First-principles data

compound & symmetry & case & functional & remark & result \\
\hline
P-4m2 AlInAs2(112) [zincblende (110)] on I-42d CdSnP2(110), fit 2 & - & - & r2SCAN+rVV10 with HSE06 band edges & not checked against measurements & barrier height for holes going from the film to the substrate 0.19 eV; barrier height for electrons going from the substrate to the film 0.39 eV \\
Pt(110)/1L MoTe$_2$ & - & - & r2SCAN+rVV10 & - & unrelaxed interfacial cleavage energy 1.75 J/m2; vertical separation d$_z$ at the interface 2.33 Å; work function Φ of the contact 5.41 eV; change in E$_{vac}$ after adding the 2D layer -0.966 eV \\
cubic Nb$_7$Bi & Im-3m & spin-orbit: if heavy & Eliashberg theory (on r2SCAN's linear response, with PBEsol's spin-orbit correction) & - & clean-limit coherence length (r2SCAN, with any SOC correction) 358 nm; electron–phonon coupling constant times mean square phonon energy (r2SCAN, including any spin–orbit correction) 179 meV² \\
tetragonal erbium pyrogermanate & P4$_1$2$_1$2 & substitutional Sb on the Ge site (Sb$_{Ge}$) & r2SCAN with HSE06 band edges & - & 0–0 transition energy for hole capture starting from charge state -1 3.55 eV; Franck–Condon shift for hole capture at charge -1 2.18 eV; photoluminescence peak energy for radiative recombination of a valence-band hole with the defect in charge state -1 1.36 eV; spectral width of the emission at T = 300 K (h⁺ capture, initial q = -1) 0.83 eV \\
monoclinic magnesium metaphosphate & C2/c & temperature: 600 K & r²SCAN & - & intragranular κ$_{lat}$ along the a axis (grain size 100 nm) 1.4 W/(m K); lattice contribution to the thermal conductivity along b within one grain of size 100 nm 1.5 W/(m K); lattice thermal conductivity along the c axis within a single 100 nm grain 1.3 W/(m K) \\
rhombohedral SrHgO$_2$ & R-3m & - & r²SCAN & - & maximum phonon frequency 723 cm^-1; highest long-wavelength LO phonon frequency ω$_{LO}$ 721 cm^-1; mean phonon frequency 248 cm^-1; Debye characteristic temperature from the first moment of the phonon spectrum 475 K; largest gap in the phonon spectrum 249 cm^-1; vibrational zero-point energy 46.1 meV per atom \\
monoclinic RhPd$_2$Pt$_8$ & C2/m & - & r²SCAN & - & computed band-gap energy 0.00 eV \\
monoclinic In$_2$Te$_2$S & C2/m & - & r2SCAN+rVV10 & - & m$_e$*[010] 0.19 m_0; electron m* at 12° relative to the a–b plane normal 0.49 m_0; effective mass of electrons at an angle of 12° to the crystallographic a axis 3.3 m_0 \\
trigonal MgZnPd$_6$Cu$_4$ & P-3m1 & superlattice, 1/1 stacking & SevenNet-l3i5 (machine-learned potential) & - & c$_{44}$ 24.86 GPa; Poisson's ratio ν$_H$ in the Hill approximation 0.420; longitudinal wave velocity of the polycrystalline aggregate 4.174 km/s; transverse sound velocity v$_t$ of the polycrystalline aggregate 1.548 km/s; Debye temperature Θ$_D$ from the average sound velocity 216.2 K \\
cubic Ba$_2$LaTaO$_6$ & Fm-3m & - & r2SCAN with spin–orbit coupling & - & spin splitting of the valence band 0.00 meV; VB spin-splitting coefficient α 0.00 eV Å; split-off gap in the conduction band 0.22 eV; spin splitting Δ$_{CB}$ 0.00 meV; SOC-induced spin-splitting parameter α (conduction band) 0.00 eV Å \\
tetragonal Ni$_3$Sn & I4/mmm & - & AM05 & - & D(E) averaged from about 0.4 eV below to about 0.4 eV above E$_F$ 0.905 states/eV per atom \\
HZO & Pc & substitutional Sr on the Hf site (Sr$_{Hf}$), alloy in an ordered configuration & r²SCAN & - & metastable (0/-1) acceptor level above the valence band 0.36 eV; metastable (-1/-2) double acceptor level above the valence band 0.37 eV \\
triclinic Sr$_3$IrO$_5$ & P-1 & - & r²SCAN & the magnetic order is undecided & maximum local moment m$_{max}$ 0.59 μ_B; spontaneous magnetization 0.06 T; spin polarization ratio at the Fermi energy (absolute value) 91 %; min(E$_{non}$-FM) − E$_{FM}$ 1 meV per magnetic atom \\
I4/mmm Mn$_2$Au(001) contact on R-3c FeBO$_3$(10-14) & - & - & r2SCAN+rVV10 with HSE06 band edges & this method failed a lab check: a barrier's change between two metals on one substrate & electron barrier height 1.01 eV; hole barrier height 2.73 eV \\
monoclinic TlBrF & Pm & - & r2SCAN+rVV10 & - & m$_e$*[010] 0.59 m_0; electron m* at 16° relative to the a–b plane normal 1.0 m_0; effective mass of electrons at an angle of 16° to the crystallographic a axis 4.7 m_0 \\
orthorhombic chlorogermane & Cmc2$_1$ & 6 GPa & rVV10 & - & softest optical mode frequency at q = 0 (negative if unstable) 65.66 cm^-1 \\
orthorhombic SrPdGa$_3$ & Cmcm & (001) surface, terminated by 2 Ga over SrPdGa & r²SCAN & - & work function Φ 4.18 eV \\
hexagonal LaCu$_9$Cd$_2$ & P6$_3$/mmc & - & r²SCAN & - & bulk modulus B$_0$ 113 GPa \\
tetragonal Ac$_2$MnO$_2$Se$_2$ & P-4m2 & - & r²SCAN & - & volume per atom 22.9 Å3/atom \\
trigonal Na$_3$Tl(TeO$_3$)$_2$ & P-3 & - & r²SCAN & - & thallium electric field gradient (V$_{zz}$) -11.9 ×10²¹ V/m²; EFG asymmetry (Tl) 0.00; tellurium electric field gradient (V$_{zz}$) -40.3 ×10²¹ V/m²; EFG asymmetry (Te) 0.00; oxygen electric field gradient (V$_{zz}$) 10.4 ×10²¹ V/m²; EFG asymmetry (O) 0.03 \\
hexagonal BaCdGe & P6$_3$/mmc & - & r2SCAN with spin–orbit coupling & The undoped crystal's own electrons and holes change the coefficient by 10 μV/K or more up to 10²⁰ per cm³ at 300 K, up to 10²⁰ at 600 K and up to 10²⁰ at 900 K, and the second set's often at heavier doping and lower temperature too. Those values, of which some even have their sign reversed, hang on the overlap, and on giving electrons and holes the same relaxation time. r2SCAN can close a real gap. HSE06 gives these bands no gap & intrinsic Seebeck coefficient at 300 K with DOS scattering 51 μV/K; intrinsic Seebeck coefficient at 600 K with DOS scattering 69 μV/K; intrinsic Seebeck coefficient at 900 K with DOS scattering 61 μV/K \\
tetragonal KCuO & I4/mmm & temperature: 300 K & r²SCAN & - & median MFP of heat-carrying phonons 18 nm; median group velocity v$_g$ of the heat carriers 1.8 km/s; median relaxation time τ of the heat carriers 8.0 ps \\
tetragonal LaPdGe$_2$Si & I4mm & (100) plane strained biaxially by +2% & LDA & - & D(E) averaged from about 0.2 eV below to about 0.2 eV above E$_F$ 0.255 states/eV per atom; mean in-plane stress σ$_∥$ (positive = tensile) 2.781 GPa \\
LiBeAs & P4/nmm & - & a learned potential, harmonic, on a structure that the potential relaxed and DFT didn't & - & MLIP-predicted lowest ω$_{opt}$(Γ) (< 0 if imaginary) 119 cm^-1; highest Γ-point phonon frequency without LO-TO splitting (machine-learning potential) 579 cm^-1; lowest phonon frequency at cell-doubling wavevectors from a machine-learning potential (negative if imaginary) 61 cm^-1; MLIP minimum phonon frequency ω$_{min}$ (negative if imaginary, otherwise 0) 0 cm^-1; phonon ω$_{max}$ (MLIP) 582 cm^-1; average phonon frequency from a machine-learning interatomic potential 287 cm^-1 \\
Ba2Au6InGa & C2/m & - & r²SCAN & - & barium electric field gradient (V$_{zz}$) 2.64 ×10²¹ V/m²; EFG asymmetry (Ba) 0.39; size of the Ba NMR quadrupolar coupling C$_Q$ 15.1 MHz; maximum barium nuclear quadrupole resonance (NQR) frequency 7.71 MHz; indium electric field gradient (V$_{zz}$) 10.6 ×10²¹ V/m²; EFG asymmetry (In) 0.56 \\
rhombohedral MnIn$_2$SnO$_6$ & R3 & - & r2SCAN+U & - & maximum phonon frequency 640 cm^-1; highest long-wavelength LO phonon frequency ω$_{LO}$ 632 cm^-1; mean phonon frequency 332 cm^-1; Debye characteristic temperature from the first moment of the phonon spectrum 637 K; largest gap in the phonon spectrum 22 cm^-1; vibrational zero-point energy 61.7 meV per atom \\
ScZrMnSi2 & C2/m & - & r²SCAN & metallic, and in good metals electrons carry most of the heat & K/G 1.34; longitudinal wave speed c$_L$ 6.98 km/s; speed of sound (transverse waves) 4.27 km/s; Debye sound velocity v$_D$ 4.72 km/s; T$_D$ 548 K; minimum lattice thermal conductivity 1.3 W/(m K) \\
monoclinic CsBeVTe$_3$ & P2$_1$/m & - & r2SCAN+rVV10 & - & Te 5p electron count per atom (filled states) 4.6; occupied Te 5p band centre relative to the VBM -2.59 eV \\
rhombohedral BaNiGe$_2$ & R-3m & - & r²SCAN & - & volume per atom 22.0 Å3/atom \\
hexagonal LaMg$_3$InAs$_4$ & P6$_3$mc & - & r2SCAN+rVV10 & - & net magnetization 0.00 μB/atom \\
NaLuS2 & R-3m & at 300 K & r²SCAN & - & intragranular κ$_{lat}$ along the a axis (grain size 100 nm) 4.3 W/(m K); lattice contribution to the thermal conductivity along b within one grain of size 100 nm 4.3 W/(m K); lattice thermal conductivity along the c axis within a single 100 nm grain 1.1 W/(m K) \\
tetragonal Li$_4$CuZnGa$_2$ & P-4m2 & - & r²SCAN & - & 450 nm reflectance 14 %; 550 nm reflectance 86 %; 633 nm reflectance 91 %; 650 nm reflectance 91 % \\